Simulation summary

1. Ti$_3$Ir$_2$Pd (P4/mmm, no. 123): r²SCAN conventional cell volume (6 atoms) 90.51 Å³
2. GaAl4Sb5O20 (Cmmm): r²SCAN conventional cell volume 618.6 Å³, number of formula units Z 2, volume per atom 10.31 Å³
3. La$_2$Ir$_2$ZnPd (C2/m, no. 12): r²SCAN+SOC cell volume V (Z = 2) 231.1 Å³
4. MgZr$_2$N$_3$Cl (P4/mmm, no. 123): GGA-PBEsol cell volume 94.73 Å³, number of formula units Z 1